DFT results

Q: What does HISS+SOC give for tetragonal GeNb₄Sc₄Sn₃ (I4mm)?
A: The cell volume V is 499.4 Å³ and the number of atoms in the cell is 24.